Computed values

When Na2V4O11 [C2/m] is calculated with r2SCAN+rVV10, the unit cell volume (Z = 2) is 401.5 Å³ and the volume per atom is 11.81 Å³.
When RbSbSe2 [P-1] is calculated with r2SCAN+rVV10, the unit cell volume is 519.8 Å³ and the number of atoms in the cell is 16.
We ran MACE-MPA-0 (machine-learned potential) on Sr2IrZnC [P4/mmm] and found that its unit cell volume (5 atoms) is 120.8 Å³ and its volume per atom is 24.15 Å³.
When CsLi2TeI [I4mm] is calculated with DFT (LDA), the unit cell volume is 306.3 Å³ and the number of atoms in the cell is 10.
We ran DFT (r2SCAN) on Fe2Co5 [C2/m] and found that its unit cell volume is 156.7 Å³ and its number of formula units Z is 2.
When Ga5NAs4 [I-4] is calculated with HISS, the unit cell volume is 390.8 Å³ and the number of formula units Z is 2.
We ran revPBE on fcc iridium [Fm-3m] and found that its unit cell volume is 58.48 Å³ and its number of atoms in the cell is 4.
When LiCu2VSe2S2 [P2] is calculated with PET-OMat-S (machine-learned potential), the unit cell volume is 182.0 Å³, the number of formula units Z is 1 and the volume per atom is 22.75 Å³.
We ran SCAN0 on YSH [P6_3/mmc] and found that its unit cell volume is 89.97 Å³ and its number of formula units Z is 2.
We ran r2SCAN+D3(BJ) on C6H16B2Cl4N2 [P-1] and found that its unit cell volume is 292.5 Å³ and its number of atoms in the cell is 30.
When Au3Cu2 [R-3m] is calculated with EAM (force field), the unit cell volume (hexagonal axes, Z = 3) is 228.7 Å³.
When ScHfIrAg [F-43m] is calculated with BLYP+SOC, the unit cell volume is 307.5 Å³, the number of formula units Z is 4 and the volume per atom is 19.22 Å³.
We ran GFN1-xTB (tight binding) on Pb6CdHgSe2Te6 [Imm2] and found that its unit cell volume (32 atoms) is 917.2 Å³.
When Au3AgSn2 [Cmcm] is calculated with DFT (r2SCAN), the unit cell volume is 527.4 Å³ and the number of formula units Z is 4.
We ran DFT (r2SCAN) on Bi3SiO7 [P63] and found that its unit cell volume (22 atoms) is 306.0 Å³.
When L12 Ni3Ge is calculated with DFT (r2SCAN), the unit cell volume (Z = 1) is 44.14 Å³.
We ran DFT (r2SCAN) on Hf2TiNb4C5 [P3m1] and found that its unit cell volume is 154.9 Å³ and its number of atoms in the cell is 12.
We ran DFT (r2SCAN) on cadmium gallium selenide [P-42m] and found that its unit cell volume is 182.4 Å³ and its number of atoms in the cell is 7.
We ran SevenNet-0 (machine-learned potential) on Ni3Ag [Pm-3m] and found that its unit cell volume is 50.30 Å³, its number of atoms in the cell is 4 and its volume per atom is 12.57 Å³.
When SrRh2As2 [P3_221] is calculated with HSE12s, the unit cell volume (Z = 3) is 301.5 Å³.
When ordered Hf0.5Zr0.5O2 [I4_1/a] is calculated with DFT (r2SCAN), the unit cell volume (24 atoms) is 268.8 Å³.
We ran SOGGA on SrMg2La [Fm-3m] and found that its unit cell volume is 515.9 Å³ and its number of atoms in the cell is 16.
When W3CrB2 [Fmm2] is calculated with DFT (r2SCAN), the unit cell volume is 281.0 Å³ and the number of formula units Z is 4.
When NbMnIr [Imma] is calculated with DFT (r2SCAN), the unit cell volume is 181.6 Å³ and the number of formula units Z is 4.